Sb<sub>2</sub>SeTe<sub>2</sub>, nanosheet, bilayer, twist angle 180°, Se above subsurface Te by SevenNet-l3i5+D3(BJ) (machine-learned potential) -> binding energy of the two layers 0.370 J/m²
mercury(II) iodide (HgI<sub>2</sub>) (space group C2/m, no. 12) by r²SCAN+D4 -> density 6.10 g/cm³, energy above competing phases -66 meV/atom [observed: HgI2 (α, tetragonal, red, P42/nmc): density 6.36 g/cm³ (293 K)]